First-principles data

r²SCAN+rVV10 predicts that a hexagonal Co (0001)/orthorhombic AlTaO₄ (010) junction has a shortest distance across of 2.03 Å and an interface dipole of 1.02 eV.

r²SCAN+rVV10 predicts that Pnnm OsP2(101) on F-43m InP(100) has a shortest distance across of 2.12 Å and an interface dipole of -0.678 eV.

r²SCAN+rVV10 gives Fd-3m PrPt2(110) on Pnma YF3(010) a shortest distance across of 2.40 Å and an interface dipole of -0.77 eV.

r²SCAN+rVV10 gives a hexagonal NbB₂ (101̄1)/rhombohedral InF₃ (101̄4) junction a shortest distance across of 2.14 Å and an interface dipole of -1.39 eV.

r²SCAN+rVV10 gives a face-centered cubic Au (111)/tetragonal BaAu₂O₄ (110) junction a shortest distance across of 2.11 Å and an interface dipole of -0.451 eV.

r²SCAN+rVV10 gives an orthorhombic Cr₃C₂ (001)/cubic ScPdSb (100) junction a shortest distance across of 2.15 Å and an interface dipole of 0.75 eV.

r²SCAN+rVV10 predicts that a TaN (112̄0) (P6̄2m)/D019 Ti₃Al (101̄0) junction has a shortest distance across of 2.02 Å.

r²SCAN+rVV10 predicts that a D0a Cu₃Al (001)/rhombohedral ZnGeO₃ (0001) junction has a shortest distance across of 1.98 Å and an interface dipole of 0.86 eV.

r²SCAN+rVV10 gives a cubic YPt₃ (100)/rhombohedral AgInO₂ (011̄2) junction a shortest distance across of 2.15 Å and an interface dipole of -0.659 eV.

r²SCAN+rVV10 predicts that a trigonal SiO₂ (011̄1)/cubic GaSb (110) junction has a shortest distance across of 1.86 Å.

r²SCAN+rVV10 predicts that a cubic FeCo (110)/cubic BaZrO₃ (100) junction has a shortest distance across of 1.95 Å and an interface dipole of 1.75 eV.

r²SCAN+rVV10 predicts that a tetragonal Ni₃P (100)/cubic InP (110) junction has a shortest distance across of 2.15 Å and an interface dipole of 0.19 eV.